First-principles data

Formula  Space group  Method  Result
monoclinic N4Sc2SnZn  Pm  DFT-r2SCAN  unit cell volume 112.2 Å³; number of atoms in the cell 8
Ge3S2Se  P-3m1  DFT-PBEsol  unit cell volume 118.9 Å³; number of atoms in the cell 6
orthorhombic CoCu3Pt2  Pmmm  DFT (LDA)  unit cell volume (6 atoms) 73.14 Å³
ZnCdCuO3  P4mm  rev-vdW-DF2  unit cell volume 156.8 Å³; number of formula units Z 2
rhombohedral AlCTi2  R3m  SCAN  unit cell volume (hexagonal axes, Z = 3) 166.0 Å³; volume per atom 13.83 Å³
cubic PPdRu  F-43m  SOGGA  unit cell volume (Z = 4) 167.4 Å³; volume per atom 13.95 Å³
monoclinic GeSiSn  C2/m  PET-MAD-S 1.6 (machine-learned potential)  unit cell volume (Z = 4) 305.4 Å³; volume per atom 25.45 Å³
cubic GaSn3  Fm-3m  PET-OMat-S (machine-learned potential)  unit cell volume (Z = 4) 415.5 Å³